First-principles data

crystal, symmetry, method, result
tetragonal Sr2Y2O5, P4/mmm, v2-sregTM, mean electron mass 0.39 electron masses
Bi6TeO12, R-3, r²SCAN, electron Frohlich coupling 2.70; electron polaron binding 147 meV; electron polaron mass 2.3 m_e; hole Frohlich coupling 3.32; hole polaron binding 183 meV; mean longitudinal polar phonon 53 meV
orthorhombic Ta11Nb, Cmmm, r²SCAN, permittivity at 633 nm (ε1) -4.4; permittivity at 633 nm (ε2) 6.5
rhombohedral Na3CdIn3Br8, R-3m, r2SCAN+rVV10, field gradient Vzz (Na) 0.173 ×10²¹ V/m²; field gradient's asymmetry (Na) 0.20; quadrupole coupling size (Na) 0.435 MHz; highest NQR line (Na) 0.219 MHz; field gradient Vzz (Cd) 0.39 ×10²¹ V/m²; field gradient's asymmetry (Cd) 0.00